Simulation summary

formula; symmetry; method; result; lab value
AuAg2Ge; C2/c; r2SCAN; "distance to the convex hull 137 meV per atom; cohesive energy (E_coh) 3.17 eV atom⁻¹; total DOS at the Fermi energy 0.30 per eV per atom; band-structure Sommerfeld coefficient γ_band 2.84 mJ/(mol K²); theoretical density 11.25 g/cm3; E_form (SOC) 0.085 eV atom⁻¹"; -
Ta2P; Pnnm; r2SCAN; "distance to the convex hull 0.0 meV per atom; cohesive energy (E_coh) 7.25 eV atom⁻¹; total DOS at the Fermi energy 0.39 per eV per atom; band-structure Sommerfeld coefficient γ_band 2.73 mJ/(mol K²); theoretical density 13.76 g/cm3; E_form (SOC) -0.823 eV atom⁻¹"; -
Pt3Mn2La; P6/mmm; r2SCAN; "distance to the convex hull 81 meV per atom; cohesive energy (E_coh) 5.42 eV atom⁻¹; total DOS at the Fermi energy 0.42 per eV per atom; band-structure Sommerfeld coefficient γ_band 5.88 mJ/(mol K²); theoretical density 12.45 g/cm3; E_form (SOC) -0.835 eV atom⁻¹"; -
Zn3V4Zr2N3; C2/c; r2SCAN; "distance to the convex hull 14 meV per atom; cohesive energy (E_coh) 5.05 eV atom⁻¹; total DOS at the Fermi energy 0.46 per eV per atom; band-structure Sommerfeld coefficient γ_band 13.1 mJ/(mol K²); theoretical density 6.91 g/cm3"; -
Ca2Ir2Sb; C2/c; r2SCAN; "distance to the convex hull 77 meV per atom; cohesive energy (E_coh) 4.90 eV atom⁻¹; total DOS at the Fermi energy 0.41 per eV per atom; band-structure Sommerfeld coefficient γ_band 4.80 mJ/(mol K²); theoretical density 8.83 g/cm3; E_form (SOC) -0.688 eV atom⁻¹"; -
Al2PtNiTi2; P-6m2; r2SCAN; "distance to the convex hull 52 meV per atom; cohesive energy (E_coh) 5.22 eV atom⁻¹; total DOS at the Fermi energy 0.53 per eV per atom; band-structure Sommerfeld coefficient γ_band 7.44 mJ/(mol K²); theoretical density 7.62 g/cm3; E_form (SOC) -0.734 eV atom⁻¹"; -
CaPt3In2; P6/mmm; r2SCAN; "distance to the convex hull 95 meV per atom; cohesive energy (E_coh) 4.71 eV atom⁻¹; total DOS at the Fermi energy 0.29 per eV per atom; band-structure Sommerfeld coefficient γ_band 4.14 mJ/(mol K²); theoretical density 11.64 g/cm3; E_form (SOC) -0.690 eV atom⁻¹"; -
SnPd14Rh; Amm2; r2SCAN; "distance to the convex hull 43 meV per atom; cohesive energy (E_coh) 4.23 eV atom⁻¹; total DOS at the Fermi energy 1.19 per eV per atom; band-structure Sommerfeld coefficient γ_band 44.8 mJ/(mol K²); theoretical density 11.71 g/cm3; E_form (SOC) -0.093 eV atom⁻¹"; -
Ga9AgSc2; P4/mmm; r2SCAN; "distance to the convex hull 76 meV per atom; cohesive energy (E_coh) 3.31 eV atom⁻¹; total DOS at the Fermi energy 0.35 per eV per atom; band-structure Sommerfeld coefficient γ_band 10.0 mJ/(mol K²); theoretical density 6.67 g/cm3"; -
RhPd6Ag; P4/mmm; r2SCAN; "distance to the convex hull 38 meV per atom; cohesive energy (E_coh) 4.09 eV atom⁻¹; total DOS at the Fermi energy 0.94 per eV per atom; band-structure Sommerfeld coefficient γ_band 17.76 mJ/(mol K²); theoretical density 11.65 g/cm3"; -
Li2NiCr3O8; R-3m; r2SCAN+U; "distance to the convex hull 59 meV per atom; total DOS at the Fermi energy 0.06 per eV per atom; band-structure Sommerfeld coefficient γ_band 2.1 mJ/(mol K²); theoretical density 4.29 g/cm3"; -
SrCaSnN; Cmcm; r2SCAN; "distance to the convex hull 38 meV per atom; cohesive energy (E_coh) 3.80 eV atom⁻¹; total DOS at the Fermi energy 0.15 per eV per atom; band-structure Sommerfeld coefficient γ_band 1.44 mJ/(mol K²); theoretical density 4.54 g/cm3; E_form (SOC) -0.817 eV atom⁻¹"; -
La2GeSi2; C2/m; r2SCAN; "distance to the convex hull 80 meV per atom; cohesive energy (E_coh) 4.95 eV atom⁻¹; total DOS at the Fermi energy 0.43 per eV per atom; band-structure Sommerfeld coefficient γ_band 5.10 mJ/(mol K²); theoretical density 5.58 g/cm3"; -
Pt2AgGe4; C2/m; r2SCAN; "distance to the convex hull 105 meV per atom; cohesive energy (E_coh) 4.44 eV atom⁻¹; total DOS at the Fermi energy 0.33 per eV per atom; band-structure Sommerfeld coefficient γ_band 5.46 mJ/(mol K²); theoretical density 10.06 g/cm3; E_form (SOC) -0.179 eV atom⁻¹"; -
Ir3Rh2Cr3; Immm; r2SCAN; "distance to the convex hull 16 meV per atom; cohesive energy (E_coh) 5.54 eV atom⁻¹; total DOS at the Fermi energy 0.71 per eV per atom; band-structure Sommerfeld coefficient γ_band 13.36 mJ/(mol K²); theoretical density 14.27 g/cm3; E_form (SOC) -0.203 eV atom⁻¹"; -
RuCaAsF; P4/nmm; r2SCAN; "distance to the convex hull 0.0 meV per atom; cohesive energy (E_coh) 5.10 eV atom⁻¹; total DOS at the Fermi energy 0.22 per eV per atom; band-structure Sommerfeld coefficient γ_band 2.12 mJ/(mol K²); theoretical density 5.88 g/cm3"; -
Ni14CuZn; Amm2; r2SCAN; "distance to the convex hull 33 meV per atom; cohesive energy (E_coh) 4.41 eV atom⁻¹; total DOS at the Fermi energy 1.05 per eV per atom; band-structure Sommerfeld coefficient γ_band 39.4 mJ/(mol K²); theoretical density 9.22 g/cm3"; -
MoScC2; P63/mmc; r2SCAN; "distance to the convex hull 6 meV per atom; cohesive energy (E_coh) 6.68 eV atom⁻¹; total DOS at the Fermi energy 0.69 per eV per atom; band-structure Sommerfeld coefficient γ_band 6.48 mJ/(mol K²); theoretical density 6.18 g/cm3"; -
GdY2Mg3HgAl2; Amm2; r2SCAN; "distance to the convex hull 0.0 meV per atom; cohesive energy (E_coh) 3.20 eV atom⁻¹; total DOS at the Fermi energy 0.44 per eV per atom; band-structure Sommerfeld coefficient γ_band 9.45 mJ/(mol K²); theoretical density 5.10 g/cm3; E_form (SOC) -0.437 eV atom⁻¹"; -
AlAu2Cu3; Cmmm; r2SCAN; "distance to the convex hull 52 meV per atom; cohesive energy (E_coh) 3.82 eV atom⁻¹; total DOS at the Fermi energy 0.29 per eV per atom; band-structure Sommerfeld coefficient γ_band 4.02 mJ/(mol K²); theoretical density 12.07 g/cm3; E_form (SOC) -0.142 eV atom⁻¹"; -
Sn3AlBa4; Pmm2; r2SCAN; "distance to the convex hull 42 meV per atom; cohesive energy (E_coh) 3.39 eV atom⁻¹; total DOS at the Fermi energy 0.39 per eV per atom; band-structure Sommerfeld coefficient γ_band 7.44 mJ/(mol K²); theoretical density 4.89 g/cm3; E_form (SOC) -0.703 eV atom⁻¹"; -
Pt3YGe; P4mm; r2SCAN; "distance to the convex hull 0.0 meV per atom; cohesive energy (E_coh) 5.99 eV atom⁻¹; total DOS at the Fermi energy 0.40 per eV per atom; band-structure Sommerfeld coefficient γ_band 4.75 mJ/(mol K²); theoretical density 13.3 g/cm3; E_form (SOC) -0.947 eV atom⁻¹"; -
Sr5Zn2Bi; I4/mcm; r2SCAN; "distance to the convex hull 24 meV per atom; cohesive energy (E_coh) 2.21 eV atom⁻¹; total DOS at the Fermi energy 0.71 per eV per atom; band-structure Sommerfeld coefficient γ_band 13.44 mJ/(mol K²); theoretical density 4.45 g/cm3; E_form (SOC) -0.429 eV atom⁻¹"; -
Pt2Ru3V3; Pmmm; r2SCAN; "distance to the convex hull 46 meV per atom; cohesive energy (E_coh) 5.92 eV atom⁻¹; total DOS at the Fermi energy 0.60 per eV per atom; band-structure Sommerfeld coefficient γ_band 11.28 mJ/(mol K²); theoretical density 12.68 g/cm3; E_form (SOC) -0.391 eV atom⁻¹"; -
Pt2PdYSi2; P-3m1; r2SCAN; "distance to the convex hull 40 meV per atom; cohesive energy (E_coh) 5.85 eV atom⁻¹; total DOS at the Fermi energy 0.30 per eV per atom; band-structure Sommerfeld coefficient γ_band 4.20 mJ/(mol K²); theoretical density 10.51 g/cm3; E_form (SOC) -1.020 eV atom⁻¹"; -
AlSr; P63/mmc; r2SCAN+rVV10; "distance to the convex hull 32 meV per atom; cohesive energy (E_coh) 3.07 eV atom⁻¹; total DOS at the Fermi energy 0.40 per eV per atom; band-structure Sommerfeld coefficient γ_band 1.88 mJ/(mol K²); theoretical density 2.59 g/cm3"; AlSr (phase not stated): density = 2.782 g/cm³ (X-ray density)
Cr7Ba2O14; R-3m; r2SCAN+U; "distance to the convex hull 33 meV per atom; total DOS at the Fermi energy 0.13 per eV per atom; band-structure Sommerfeld coefficient γ_band 6.9 mJ/(mol K²); theoretical density 5.38 g/cm3"; -
AlInYLa; P4mm; r2SCAN; "distance to the convex hull 65 meV per atom; cohesive energy (E_coh) 4.03 eV atom⁻¹; total DOS at the Fermi energy 0.53 per eV per atom; band-structure Sommerfeld coefficient γ_band 4.96 mJ/(mol K²); theoretical density 5.66 g/cm3"; -
GaRh2Mg; P4/mmm; r2SCAN; "distance to the convex hull 9 meV per atom; cohesive energy (E_coh) 4.58 eV atom⁻¹; total DOS at the Fermi energy 0.29 per eV per atom; band-structure Sommerfeld coefficient γ_band 2.76 mJ/(mol K²); theoretical density 8.97 g/cm3"; -
Pd6AlSb; P4/mmm; r2SCAN; "distance to the convex hull 24 meV per atom; cohesive energy (E_coh) 4.36 eV atom⁻¹; total DOS at the Fermi energy 0.22 per eV per atom; band-structure Sommerfeld coefficient γ_band 4.16 mJ/(mol K²); theoretical density 10.65 g/cm3; E_form (SOC) -0.510 eV atom⁻¹"; -
MnCdAgCl6; P-31c; r2SCAN+U; "distance to the convex hull 26 meV per atom; total DOS at the Fermi energy 0.25 per eV per atom; band-structure Sommerfeld coefficient γ_band 5.31 mJ/(mol K²); theoretical density 3.86 g/cm3"; -
Bi2Te3-type indium(III) telluride (In2Te3); -; r2SCAN+rVV10; "distance to the convex hull 50 meV per atom; cohesive energy (E_coh) 2.93 eV atom⁻¹; total DOS at the Fermi energy 0.22 per eV per atom; band-structure Sommerfeld coefficient γ_band 2.55 mJ/(mol K²); theoretical density 6.57 g/cm3; E_form (SOC) -0.369 eV atom⁻¹"; "In2Te3 (F-43m): cohesive energy = 2.72 eV per atom (heats of formation); In2Te3 (cubic, F-43m): formation enthalpy = -191 kJ/mol; In2Te3 (sphalerite, F-43m): density = 5.8 g/cm³ (high-temperature form)"